Calculated properties

- ScIn2Al [I-4m2, tetragonal]: HSE06 hybrid DFT elastic Debye temperature 339.1 K
- Pd2Au3CuIn3 [P-62m], at 5 GPa: PBEsol+SOC density of states within about 0.2 eV of the Fermi level 0.316 states/eV per atom